Simulation summary

Task: estimate the DFT (r2SCAN) result for YRh3Zn2 [P6/mmm].
Answer: Y-4d N(E_F) per eV per Y atom 0.46, Rh-4d N(E_F) per eV per Rh atom 0.73 and Zn-3d N(E_F) per eV per Zn atom 0.028

Q: What does DFT (r2SCAN) give for Sr4MgPd [C2/c]?
A: The Sr-4d N(E_F) per eV per Sr atom is 0.82 and the Pd-4d N(E_F) per eV per Pd atom is 0.092.

Q: What does DFT (r2SCAN) give for Zr3MnFe8 [R3m]?
A: The Zr-4d N(E_F) per eV per Zr atom is 0.33, the Mn-3d N(E_F) per eV per Mn atom is 0.15 and the Fe-3d N(E_F) per eV per Fe atom is 0.33.

Task: estimate the DFT (r2SCAN) result for YbAl2Ge2 [P-3m1].
Answer: Yb-5d N(E_F) per eV per Yb atom 0.16, Yb-4f N(E_F) per eV per Yb atom 1.14, Al-3p N(E_F) per eV per Al atom 0.055, Ge-4s N(E_F) per eV per Ge atom 0.013 and Ge-4p N(E_F) per eV per Ge atom 0.12

Q: What does DFT (r2SCAN) give for Y2RuCu3Ga4 [P-4m2]?
A: The Y-4d N(E_F) per eV per Y atom is 0.63, the Ru-4d N(E_F) per eV per Ru atom is 0.68, the Cu-3d N(E_F) per eV per Cu atom is 0.079, the Ga-4s N(E_F) per eV per Ga atom is 0.030 and the Ga-4p N(E_F) per eV per Ga atom is 0.31.

Task: estimate the DFT (r2SCAN) result for ScMn3C2 [Amm2].
Answer: Sc-3d N(E_F) per eV per Sc atom 0.56, Mn-3d N(E_F) per eV per Mn atom 0.68 and C-2p N(E_F) per eV per C atom 0.16

Q: What does DFT (r2SCAN) give for MgHfAu4 [C2/m]?
A: The Hf-5d N(E_F) per eV per Hf atom is 0.66 and the Au-5d N(E_F) per eV per Au atom is 0.044.

Q: What does DFT (r2SCAN) give for TiMnPt2Ga2 [P-3m1]?
A: The Ti-3d N(E_F) per eV per Ti atom is 0.86, the Mn-3d N(E_F) per eV per Mn atom is 0.30, the Pt-5d N(E_F) per eV per Pt atom is 0.21, the Ga-4s N(E_F) per eV per Ga atom is 0.037 and the Ga-4p N(E_F) per eV per Ga atom is 0.26.

Task: estimate the DFT (r2SCAN) result for Y3W2N6 [I4/mmm].
Answer: Y-4d N(E_F) per eV per Y atom 0.16, W-5d N(E_F) per eV per W atom 0.59 and N-2p N(E_F) per eV per N atom 0.099

Task: estimate the DFT (r2SCAN) result for MnFe6Ge6 [Immm].
Answer: Mn-3d N(E_F) per eV per Mn atom 0.28, Fe-3d N(E_F) per eV per Fe atom 0.52, Ge-4s N(E_F) per eV per Ge atom 0.065 and Ge-4p N(E_F) per eV per Ge atom 0.18

Task: estimate the DFT (r2SCAN) result for ordered LaMg0.25Zn0.75 [Pmmm].
Answer: La-5d N(E_F) per eV per La atom 1.56, La-4f N(E_F) per eV per La atom 0.14 and Zn-3d N(E_F) per eV per Zn atom 0.020

Q: What does DFT (r2SCAN) give for Pt4AuP [C2/c]?
A: The Pt-5d N(E_F) per eV per Pt atom is 0.36, the Au-5d N(E_F) per eV per Au atom is 0.17 and the P-3p N(E_F) per eV per P atom is 0.24.

Q: What does DFT (r2SCAN) give for ordered Zr0.5Ti0.5As [P-6m2]?
A: The Zr-4d N(E_F) per eV per Zr atom is 0.57, the Ti-3d N(E_F) per eV per Ti atom is 0.93, the As-4s N(E_F) per eV per As atom is 0.003 and the As-4p N(E_F) per eV per As atom is 0.043.

Q: What does DFT (r2SCAN) give for Ti6PtGa [Pm-3]?
A: The Ti-3d N(E_F) per eV per Ti atom is 1.23, the Pt-5d N(E_F) per eV per Pt atom is 0.19, the Ga-4s N(E_F) per eV per Ga atom is 0.027 and the Ga-4p N(E_F) per eV per Ga atom is 0.19.

Task: estimate the DFT (r2SCAN) result for Zr6C4Sb [Cmcm].
Answer: Zr-4d N(E_F) per eV per Zr atom 0.28, C-2p N(E_F) per eV per C atom 0.051, Sb-5s N(E_F) per eV per Sb atom 0.002 and Sb-5p N(E_F) per eV per Sb atom 0.13

Q: What does r2SCAN+rVV10 give for InSe (indium monoselenide) [Pmmn]?
A: The In-5s N(E_F) per eV per In atom is 0.11, the In-5p N(E_F) per eV per In atom is 0.065 and the Se-4p N(E_F) per eV per Se atom is 0.086.

Task: estimate the DFT (r2SCAN) result for Rh2Se3 [R-3c].
Answer: Rh-4d N(E_F) per eV per Rh atom 0.076 and Se-4p N(E_F) per eV per Se atom 0.030

Task: estimate the DFT (r2SCAN) result for MnFe [Imma].
Answer: Mn-3d N(E_F) per eV per Mn atom 0.27 and Fe-3d N(E_F) per eV per Fe atom 0.48

Task: estimate the r2SCAN+rVV10 result for Sr3La3ScSe8 [R-3m].
Answer: Sr-4d N(E_F) per eV per Sr atom 0.32, La-5d N(E_F) per eV per La atom 0.86, La-4f N(E_F) per eV per La atom 0.10, Sc-3d N(E_F) per eV per Sc atom 0.58 and Se-4p N(E_F) per eV per Se atom 0.042

Q: What does DFT (r2SCAN) give for VCoRh [Cm]?
A: The V-3d N(E_F) per eV per V atom is 0.88, the Co-3d N(E_F) per eV per Co atom is 0.59 and the Rh-4d N(E_F) per eV per Rh atom is 0.34.

Q: What does DFT (r2SCAN) give for Y6Al2ON [Fm-3m]?
A: The Y-4d N(E_F) per eV per Y atom is 0.75, the Al-3p N(E_F) per eV per Al atom is 0.015, the O-2p N(E_F) per eV per O atom is 0.036 and the N-2p N(E_F) per eV per N atom is 0.025.

Q: What does DFT (r2SCAN) give for ScNi3Zn9 [C2/m]?
A: The Sc-3d N(E_F) per eV per Sc atom is 1.26, the Ni-3d N(E_F) per eV per Ni atom is 0.43 and the Zn-3d N(E_F) per eV per Zn atom is 0.009.

Task: estimate the DFT (r2SCAN) result for WMnRh2 [P4/mmm].
Answer: W-5d N(E_F) per eV per W atom 0.73, Mn-3d N(E_F) per eV per Mn atom 0.85 and Rh-4d N(E_F) per eV per Rh atom 0.55

Task: estimate the DFT (r2SCAN) result for Sc6Pd5Sb [Cmmm].
Answer: Sc-3d N(E_F) per eV per Sc atom 0.53, Pd-4d N(E_F) per eV per Pd atom 0.15, Sb-5s N(E_F) per eV per Sb atom 0.018 and Sb-5p N(E_F) per eV per Sb atom 0.11